Simulation summary

In7NP6 [R3m] was studied in DFT-PBEsol, where its volume equals 23.9 Å³/atom.